First-principles data

SnH2I2 (C2/m) / r2SCAN+rVV10 / electron density of states mass 0.97 m_e / effective density of conduction states at 300 K 2.4e+19 per cm³ / distance to the next conduction band 1.06 eV / hole mass 0.74 m_e / hole density of states mass 1.2 m_e / effective density of valence states at 300 K 3.4e+19 per cm³
hexagonal CsV3F9 (P6/mmm, No. 191) / r2SCAN+U / volume 14.9 Å³ per atom
monoclinic tellurium tetrabromide (TeBr4) (C2/c, No. 15) / r2SCAN+rVV10 / energy above hull 0.0 meV/atom / cohesive energy 2.08 eV/atom / density 4.45 g/cm³ / formation energy with spin-orbit coupling -0.390 eV/atom; vs expt.: cohesive energy = 1.76 eV per atom (heats of formation), density = 4.31 g/cm³ (monoclinic, 288 K), formation enthalpy = -0.432 eV/atom (298 K)
orthorhombic Ba2SrGe2 (Immm, No. 71) / DFT (r2SCAN) / resistivity times mean free path along worst axis 327 ×10⁻¹⁶ Ω m²
rhombohedral Hf2MoAl3 (R-3m, No. 166) / hybrid DFT (HSE06) (remark: doubtful: it includes the strain energy of another functional's geometry) / formation energy -0.45 eV per atom
monolayer ZrS2 stacked on monolayer WS2 / r2SCAN+rVV10 with HSE06 band edges / electron barrier from the lower sheet into the upper -1.21 eV
R3m GeTe (11-20)/R-3m Ca2PI (10-14) / r2SCAN+rVV10 / work of separation 0.615 J/m² / shortest distance across 2.48 Å / interface dipole 0.950 eV
tetragonal AgTi4 (I4/mmm, No. 139), shear strain of +3% between the [100] and [001] directions / PET-OMat-S (machine-learned potential) / energy relative to the unstrained cell 3.051 meV/atom / shear stress 1.883 GPa
rhombohedral Ag6Ga8Sn (R-3, No. 148) / DFT (r2SCAN) / computed band gap 0.00 eV
CrRhGe (P-62m), neutral Cr vacancy, Cr-rich / DFT (r2SCAN) / formation energy 1.07 eV
RbYO2 (R-3m), Rb on Y's site / r2SCAN with HSE06 band edges (remark: further charges may be stable) / transition level above valence band (-1/-2) 1.71 eV / transition level below conduction band (-1/-2) 3.45 eV
tetragonal MgZr2Ag (P4mm, No. 99) / DFT (r2SCAN) / elastic constant (C11) 130 GPa / elastic constant (C12) 30.7 GPa / elastic constant (C13) 68.6 GPa / elastic constant (C33) 109 GPa / elastic constant (C44) 59.1 GPa / elastic constant (C66) 24.6 GPa
tetragonal CsCoO2 (I-42d, No. 122) / hybrid DFT (HSE06) / magnetic moment 0.00 μB per atom
amorphous In66Ga22Si12 oxide / r2SCAN+rVV10 (remark: a learned potential made the glass) / density 6.029 g/cm³ / Young's modulus 104.197 GPa / mean coordination of the cations 5.244 / mean bond length 2.061 Å / formation energy -1.988 eV/atom
orthorhombic hafnium diselenide (HfSe2) (Pnma, No. 62) / PET-MAD-S 1.6+D3(BJ) (machine-learned potential) / lowest optical phonon at the zone centre (negative if imaginary) 24.17 cm⁻¹
tetragonal iron germanium sulfide (Fe2GeS4) (I-42m, No. 121) / DFT (PBEsol) / lowest optical phonon at the zone centre (negative if imaginary) 103.7 cm⁻¹
orthorhombic Sr2ZnS3 (Pnma, No. 62) / DFT (r2SCAN) / strongest infrared line 191 cm-1 / strongest infrared line's intensity 522 km/mol / total infrared intensity 2032 km/mol / highest polar longitudinal frequency 331 cm-1
HfZr2Rh2CuAl3 (Amm2) / DFT (r2SCAN) / computed band gap with spin-orbit coupling 0.00 eV
Al7P2As2Sb3 (R3m) / hybrid DFT (HSE06) / computed smallest direct gap 1.095 eV
hexagonal RbIn2TlSe4 (P-6m2, No. 187), biaxially strained by +2% in the (10-10) plane, cell otherwise fixed / vdW-DF-cx / computed band gap 0.73 eV
tetragonal TaCoMo (P-4m2, No. 115), superlattice, 2/2 stacking / DFT (PBEsol) / volume 14.5 Å³ per atom
monoclinic Gd11Y5O24 (C2, No. 5) / DFT (r2SCAN) / mean phonon frequency (Gd) 146 cm-1 / mean phonon frequency (Y) 191 cm-1 / mean phonon frequency (O) 389 cm-1
Fe5GaGe2 (I4/mmm) / DFT (r2SCAN) / shear modulus 59 GPa / Young's modulus 155 GPa
tetragonal AgTlTe (P4/nmm, No. 129) / DFT (r2SCAN) / hole mass (harmonic mean over directions) 0.446 m_e / energy relative to the Pnma structure 9.87 meV/atom